Computed values

Task: estimate the r2SCAN+rVV10 result for the (001) surface of fibrous red P [P-1] (ending in P over 3 P, from the bulk band edges).
Answer: VBM depth below vacuum 5.77 eV

Task: estimate the MS0 result for Ag₂AsSe₃(100) [Imm2, No. 44] (9.1 Å thick layer).
Answer: VBM depth below vacuum 5.41 eV

Task: estimate the DFT (r2SCAN) result for the (11-20) surface of Mg3IrO6 [R-3] (ending in O over 2 Mg, from the bulk band edges).
Answer: VBM depth below vacuum 5.89 eV

Q: What does AM05 give for a (112̄0)-oriented surface of Ba-Sr-Mg-In compound BaSr₂Mg₂In₂ [R3̄m, No. 166] (5.2 Å thick layer)?
A: The VBM depth below vacuum is 1.69 eV.

Task: estimate the r2SCAN+rVV10 result for ordered Sc₀.₂In₀.₆Ga₀.₂N(112̄0) [R3m, No. 160] (5.2 Å thick layer).
Answer: VBM depth below vacuum 4.87 eV

Task: estimate the DFT (r2SCAN) result for the (10-1) surface of Mg3ZnO4 [Cm] (ending in MgZnO2 over Mg2O2, from the bulk band edges).
Answer: VBM depth below vacuum 6.24 eV

Task: estimate the r2SCAN+rVV10 result for a (001)-oriented surface of barium yttrium silver selenide (BaYAgSe₃) [Cmcm, No. 63] (a half layer of BaAgSe termination above Se, from the bulk band edges).
Answer: VBM depth below vacuum 4.65 eV

Task: estimate the DFT (r2SCAN) result for the (101) surface of Hf3Ni4Sb4 [I-42m] (ending in Sb over Ni, from the bulk band edges).
Answer: VBM depth below vacuum 4.88 eV

Task: estimate the DFT (LDA) result for a sheet of In4Se3S [Pm] (2 layers) (remark: doubtful).
Answer: VBM depth below vacuum 5.93 eV

Q: What does DFT (r2SCAN) give for ordered CuGa₀.₅Al₀.₅O₂(111) [C2/m, No. 12]?
A: The VBM depth below vacuum is 4.81 eV.

Task: estimate the hybrid DFT (HSE06) result for BaFe₂(P₂O₇)F₂(010) [Pmmn, No. 59] (a half layer of Fe termination above O, from the bulk band edges).
Answer: VBM depth below vacuum 5.53 eV

Q: What does DFT (r2SCAN) give for a (0001)-oriented surface of strontium tungsten nitride (Sr₃WN₃) [P6₃/m, No. 176]?
A: The VBM depth below vacuum is 2.42 eV.